formula  space group  system  theory  remark  result
InGa2As3  Cc  Si on Ga's site, site 4a at 0.0 0.42 -0.0, in the growth that favours it most  r²SCAN+rVV10 with HSE06 band edges  -  defect formation energy ΔH<sub>D</sub>,q (q = +1, E<sub>F</sub> = E<sub>V</sub>) -0.33 eV; defect formation energy ΔH<sub>D</sub>,q (q = 0, E<sub>F</sub> = E<sub>V</sub>) 0.67 eV
orthorhombic LiC(011)/cubic MnSe(100)  -  -  r²SCAN+rVV10  -  work of interfacial separation 0.588 J/m²; shortest interatomic distance across the interface 2.28 Å; potential step due to the interface dipole -2.03 eV
Li<sub>2</sub>Au<sub>4</sub>AlSn  R-3m  -  r2SCAN meta-GGA  -  volume-normalised absorption cross-section of a small spherical particle in water over 400–700 nm 12 μm²/μm³; volume-normalised absorption cross-section of a small spherical particle in water over 700–1350 nm 3.2 μm²/μm³
YInAl<sub>2</sub>  P4/mmm  -  PET-OMat-S (machine-learned potential)  -  bulk modulus 63 GPa
BaSn<sub>3</sub>O<sub>4</sub>  P-62c  -  r2SCAN meta-GGA  -  largest linear electro-optic coefficient 2.25 pm/V; max. electro-optic FOM (n³r) 28.1 pm/V; largest electro-optic n³r normalised to the permittivity along the field 2.37 pm/V
CaIn2Sn  P4/mmm  -  r2SCAN meta-GGA  -  shear modulus of elasticity 17.1 GPa; Young modulus 45.5 GPa; Poisson ratio 0.33; mass density 6.19 g cm⁻³; bulk modulus under hydrostatic loading 45.0 GPa; universal elastic anisotropy (A<sub>U</sub>) 0.12
tin(II) telluride  Pnma  Te vacancy (V<sub>Te</sub>)  DD-RSH-CAM  further charges may be stable  (0/2+) level relative to the valence band maximum 0.24 eV; (0/2+) level's depth below the conduction band minimum 0.11 eV
C<sub>4</sub>H<sub>12</sub>N<sub>4</sub>O<sub>6</sub>  C2/c  -  r²SCAN+rVV10  -  m*<sub>DOS</sub> (electrons) 5.0 m_e; CB effective density of states at 300 K 2.8e+20 per cm³; energy distance from the lowest conduction band to the next 0.00 eV; effective mass (holes) 37 m_e; m<sub>h</sub>* (DOS) 20 m_e; effective density of states in the valence band at 300 K 2.2e+21 per cm³